Q: What does r²SCAN give for AlGa2In3P6 (P31m)?
A: The conventional cell volume (12 atoms) is 275.9 Å³ and the volume per atom is 22.99 Å³.

Q: What does PET-OMat-S (machine-learned potential) give for FeSc2Ta (Imm2)?
A: The unit cell volume is 147.2 Å³ and the number of formula units Z is 2.

Q: What does r²SCAN give for Cr3In2O8 (C2/m)?
A: The conventional cell volume is 288.9 Å³ and the number of formula units Z is 2.

Task: estimate the r²SCAN result for Rh3B7O13Br (F-43c).
Answer: cell volume V (Z = 8) 1778 Å³

Task: estimate the OFR2 result for Mo3Rh4Ni (Cmm2).
Answer: cell volume (16 atoms) 222.9 Å³

Q: What does r²SCAN+rVV10 give for GaBr (P-3m1)?
A: The unit cell volume (Z = 2) is 115.4 Å³ and the volume per atom is 28.84 Å³.

Task: estimate the r²SCAN result for Nb5V2 (R-3m).
Answer: unit-cell volume (hexagonal axes) 350.6 Å³ and number of formula units Z 3

Task: estimate the r²SCAN result for CdCo2In5 (Cccm).
Answer: volume of the conventional unit cell 675.5 Å³ and number of formula units Z 4

Q: What does r²SCAN give for CaCu5Ga2 (Immm)?
A: The cell volume V (Z = 2) is 246.4 Å³.

Q: What does r²SCAN+SOC give for Ru5Ir (P-62m)?
A: The unit cell volume is 81.67 Å³ and the number of atoms in the cell is 6.

Task: estimate the GGA-PBE result for CuAl3 (P4/mmm).
Answer: unit cell volume (Z = 1) 60.42 Å³

Task: estimate the r²SCAN+rVV10 result for CsRbSe4W (P21/m).
Answer: unit cell volume (Z = 2) 485.0 Å³